When Y2SnSe4 [C2/m] is calculated with HSE06+SOC, the σ/τ (undoped, 600 K) is 6.2e-05 ×10¹⁸ per Ω m s and the σ/τ (undoped, 900 K) is 0.0054 ×10¹⁸ per Ω m s.